DFT results

r2SCAN meta-GGA gives BaCrO4 (I41/a) a volume of the unit cell of 377.4 Å³, a number of formula units Z of 4 and a volume per atom of 15.72 Å³.
r2SCAN+D4 gives BiPSeS3 (P-1) a volume of the unit cell (Z = 2) of 310.8 Å³.
r2SCAN meta-GGA predicts that Ti2TaCN2 (P-3m1) has a volume of the unit cell (Z = 1) of 60.66 Å³.
LAK gives CsInTe2 (C2/c) a volume of the unit cell of 2951 Å³, a number of formula units Z of 16 and a volume per atom of 46.11 Å³.
PET-OMAD-S+D3(BJ) (machine-learned potential) gives Ga4TeSeS2 (P3m1) a volume of the unit cell of 180.6 Å³, a number of formula units Z of 1 and a volume per atom of 22.58 Å³.
CHGNet 0.3.0 (machine-learned potential) gives NaRuO3 (R-3c) a volume of the unit cell (hexagonal axes, Z = 6) of 333.9 Å³.
DFT (PBEsol) gives Cs2In2Bi2S (I4/mmm) a volume of the unit cell (14 atoms) of 537.8 Å³.
HSE06 hybrid DFT predicts that BaZrO3 (I4/mcm) has a volume of the unit cell of 294.6 Å³ and a number of atoms in the cell of 20.
r2SCAN meta-GGA predicts that KSbO3 (Pm-3m) has a volume of the unit cell (Z = 1) of 62.20 Å³.
DFT-LDA predicts that Li7TaO6 (R3) has a volume of the unit cell (hexagonal axes, Z = 3) of 368.2 Å³.
MACE-MPA-0 (machine-learned potential) predicts that Sr2SnRuO6 (I4/m) has a volume of the unit cell (20 atoms) of 264.8 Å³.
WC gives PbPtO4 (P2/m) a volume of the unit cell (Z = 1) of 74.68 Å³ and a volume per atom of 12.45 Å³.
DFT-LDA predicts that Sc4P3S (Pm-3m) has a volume of the unit cell of 138.7 Å³ and a number of atoms in the cell of 8.
r2SCAN meta-GGA predicts that V2Fe4ZnSn (P4/mmm) has a volume of the unit cell (8 atoms) of 108.8 Å³.
r2SCAN meta-GGA predicts that Al2SSe2 (Cc) (remark: doubtful: two programs disagree under PBEsol) has a volume of the unit cell of 487.3 Å³ and a number of formula units Z of 4.
r2SCAN+rVV10 gives SrAs2S4 (P1) a volume of the unit cell (Z = 1) of 178.2 Å³.
r2SCAN meta-GGA gives Sc2GeAs (P4/mmm) a volume of the unit cell of 83.04 Å³ and a number of atoms in the cell of 4.
revTPSS gives Mo16Ga7B16 (Pmm2) a volume of the unit cell (39 atoms) of 434.1 Å³.
r2SCAN meta-GGA predicts that Au has a volume of the unit cell of 70.16 Å³, a number of atoms in the cell of 4 and a volume per atom of 17.54 Å³.
DFT (PBEsol) gives RbLiMoO4 (P31c) a volume of the unit cell (Z = 2) of 250.6 Å³ and a volume per atom of 17.90 Å³.
DFT (PBEsol) gives Nb6InPb (Pm-3) a volume of the unit cell of 147.3 Å³ and a number of formula units Z of 1.
MACE-MPA-0 (machine-learned potential) predicts that CrAlF6 (R-3) has a volume of the unit cell (hexagonal axes) of 305.5 Å³ and a number of atoms in the cell of 24.
r2SCAN+U predicts that V4O5F7 (P21) has a volume of the unit cell of 393.3 Å³, a number of formula units Z of 2 and a volume per atom of 12.29 Å³.
r2SCAN meta-GGA predicts that Li6PoO2 (Fd-3m) has a volume of the unit cell of 974.2 Å³, a number of formula units Z of 8 and a volume per atom of 13.53 Å³.